Computed values

| Crystal | Space group | Functional | Remark | Result |
|---|---|---|---|---|
| ZrNbSnS6 | P-31c | r2SCAN+D3(BJ) | - | unit cell volume (18 atoms) 399.2 Å³ |
| Be1 Mg7 S6 Se2 | P3m1 | DFT-HSE06 | - | cell volume (16 atoms) 359.1 Å³ |
| As1 Bi1 Ga1 In1 | Pmm2 | DFT-PBEsol | - | unit cell volume 119.1 Å³; number of atoms in the cell 4 |
| Cl3 Rb1 Ti1 | C2/m | r2SCAN+U+rVV10 | - | cell volume (Z = 4) 524.4 Å³ |
| Te4 Tl2 Zn3 | P3̄m1 | DFT-r2SCAN | - | conventional cell volume 559.4 Å³; number of atoms in the cell 18 |
| Ca1 O6 Pt1 Te1 | P312 | DFT-r2SCAN | - | volume of the unit cell 117.6 Å³; number of formula units Z 1 |
| In1 S3 Sb1 | P2₁/m | r2SCAN+rVV10 | - | volume of the conventional unit cell (10 atoms) 240.7 Å³ |
| Ir4Bi4Se3S | R3 | DFT-HSE06 | - | conventional cell volume (hexagonal axes) 738.0 Å³; number of formula units Z 3; volume per atom 20.50 Å³ |
| Ge2BrCl7 | R3m | rev-vdW-DF2 | - | unit cell volume (hexagonal axes) 916.5 Å³; number of atoms in the cell 30 |
| Bi1 Nd3 S8 Tl4 | R3̄m | r2SCAN+rVV10 | - | conventional cell volume (hexagonal axes) 1317 Å³; number of formula units Z 3 |
| Al1 Co1 Ir1 | F4̄3m | DFT-r2SCAN | - | volume of the conventional unit cell 191.4 Å³; number of formula units Z 4 |
| Ag2BeGeO4 | I-4 | DFT-HSE06 | - | volume of the unit cell (16 atoms) 189.8 Å³; volume per atom 11.86 Å³ |
| Ga2 Rh1 V5 | P4̄m2 | DFT-r2SCAN | - | unit-cell volume 106.7 Å³; number of atoms in the cell 8; volume per atom 13.34 Å³ |
| Cs2 H6 Rh1 Ru1 | P3̄m1 | DFT-r2SCAN | - | volume of the conventional unit cell 172.8 Å³; number of formula units Z 1 |
| Mn1 S2 Sc2 Se2 | Cm | DFT-HSE06 | - | volume of the conventional unit cell (14 atoms) 304.9 Å³ |
| Al4 Gd1 Lu1 Sc2 | P4/mmm | DFT-r2SCAN | - | cell volume V (8 atoms) 166.8 Å³ |
| As2 Ca8 Cd2 S7 | R3̄m | r2SCAN+rVV10 | - | unit cell volume (hexagonal axes, Z = 3) 1324 Å³ |
| Fe1 Nb1 Pd4 | Pmmm | DFT-r2SCAN | - | unit cell volume 89.58 Å³; number of atoms in the cell 6; volume per atom 14.93 Å³ |
| Al3 Co1 Ni2 | P2/m | EAM (force field) | - | cell volume (12 atoms) 137.9 Å³ |
| BaSrH2Br4 | Pm | DFT-r2SCAN | - | unit cell volume 227.8 Å³; number of formula units Z 1 |
| Au4 Ca1 Sb2 | R3̄m | DFT (LDA) | - | volume of the conventional unit cell (hexagonal axes) 439.9 Å³; number of formula units Z 3; volume per atom 20.95 Å³ |
| S5 Sr2 Y2 | P2₁/m | DFT-r2SCAN | - | unit cell volume 463.3 Å³; number of atoms in the cell 18; volume per atom 25.74 Å³ |
| Nb6MoCu5 | Immm | DFT-r2SCAN | - | conventional cell volume 368.0 Å³; number of formula units Z 2 |
| Cu2 F8 Mn1 | P2₁/c | PBE+U | - | cell volume (Z = 2) 268.0 Å³ |
| Fe6 Mo1 Ti2 | P3m1 | DFT-r2SCAN | - | unit cell volume (36 atoms) 474.1 Å³ |
| C₆H₈Br₄Hg₂N₂ | P1̄ | PET-MAD-S 1.6+D3(BJ) (machine-learned potential) | - | volume of the unit cell (Z = 1) 334.3 Å³ |
| CdSnO2 | P21/m | rev-vdW-DF2 | - | unit cell volume 138.8 Å³; number of atoms in the cell 8 |
| Cr1 Pb4 | Im3̄m | MACE-MPA-0 (machine-learned potential) | not the ground state | volume of the conventional unit cell 303.4 Å³; number of atoms in the cell 10 |
| Mg1 P1 Zr3 | Pm3̄m | DFT-HSE06 | - | unit-cell volume (Z = 1) 116.8 Å³ |
| Cu1 Li1 Pt2 | Pmmm | HISS+SOC | - | cell volume V (Z = 1) 54.13 Å³ |
| Cu5 Mo1 | P4/mmm | DFT-PBEsol | - | unit cell volume (6 atoms) 72.11 Å³ |
| Re2 S2 Se1 Te1 | P3m1 | rVV10 | - | unit cell volume 253.0 Å³; number of atoms in the cell 12 |